[r2SCAN] A15 AuTa₃, (2 1 1)-oriented surface: γ_surf = 2.4 J/m2
[r2SCAN] BaGa₄Sr₂ (Immm), (0 1 3)-oriented surface, terminated by a half-occupied layer of Ba, with Ga beneath: γ_surf = 0.8 J/m2
[r²SCAN+rVV10] Al₂LaPd₂ (P4/nmm), (1 0 1)-oriented surface: γ_surf = 1.6 J/m2
[r2SCAN] NbSe (R3̄m), (112̄0)-oriented surface (remark: perhaps lowered by a distortion): γ_surf = 1.0 J/m2
[r2SCAN] Sr4V3O10 (I4/mmm), (001) surface, ending in O over Sr: γ_surf = 0.7 J/m2
[r2SCAN] GeRuTa (P6̄m2), (112̄0)-oriented surface, 6.4 Å thick film: γ_surf = 2.3 J/m2
[r2SCAN] O₄PtS (Im3̄m), (1 1 0)-oriented surface: γ_surf = 0.2 J/m2
[r2SCAN] Hf₂O₈TiW (Cmm2), (0 1 0)-oriented surface, 10.1 Å thick film (remark: doubtful): γ_surf = 0.9 J/m2
[r²SCAN+rVV10] IrAsTe (P213), (100) surface: γ_surf = 1.4 J/m2
[r2SCAN] Al3SiCN3 (P3m1), (11-20) surface: γ_surf = 2.6 J/m2
[r²SCAN+rVV10] ruarsite (AsRuS), (0 0 1)-oriented surface: γ_surf = 1.5 J/m2
[r2SCAN] CsHg (P-1), (010) surface, ending in Hg over Cs: γ_surf = 0.2 J/m2
[r2SCAN] Co₃Ni₅ (P2/m), (0 1 2)-oriented surface: γ_surf = 2.2 J/m2
[r2SCAN] HNi₃Sc (P6₃/mmc), (0001)-oriented surface, ISPIN = 1: γ_surf = 1.7 J/m2
[HSE06] InPRb (C2/m), (0 1 0)-oriented surface, 8.3 Å thick film: γ_surf = 0.4 J/m2
[r2SCAN] AuIn2 (Fm-3m), (110) surface, ending in half a plane of AuIn2 over AuIn2: γ_surf = 0.7 J/m2
[r2SCAN] CrB-type YGe (Cmcm), (101) surface: γ_surf = 1.0 J/m2
[r²SCAN+rVV10] RuTa₈ (R3̄), (101̄1)-oriented surface: γ_surf = 3.2 J/m2
[PET-OMat-S (machine-learned potential)] Au₄SnY (P4/mmm), (1 1 0)-oriented surface, 10.3 Å thick film: γ_surf = 0.6 J/m2
[PET-OMAD-S (machine-learned potential)] Br₃LiSn (R3c), (112̄0)-oriented surface, 7.2 Å thick film: γ_surf = 0.1 J/m2
[r²SCAN+SOC] Au₃Cu₂ (C2/m), (0 0 1)-oriented surface, 13.4 Å thick film (remark: doubtful: it includes the strain energy of another functional's geometry): γ_surf = 1.2 J/m2 [measured: Cu0.4Au0.6 (alloy): mean surface energy = 0.91 J/m² (1123 K)]
[r²SCAN+U] FeMg₂NdO₆ (Pc), (1 0 1̄)-oriented surface: γ_surf = 1.3 J/m2
[r2SCAN] Cd₂LaPd (Cmcm), (1 7 0)-oriented surface: γ_surf = 1.1 J/m2
[PET-MAD-S 1.6 (machine-learned potential)] SrCaCu2P2 (P-3m1), (11-20) surface, 6.0 Å film: γ_surf = 1.2 J/m2